First-principles data

r2SCAN+DMFT at 600 K with a fixed double counting predicts that C14 Zn2Ti has a smaller of the magnetic-ion shares of the valence and conduction band edge states in DMFT, taken as 0 when no gap exists or a wide band sets it of 0.00 %.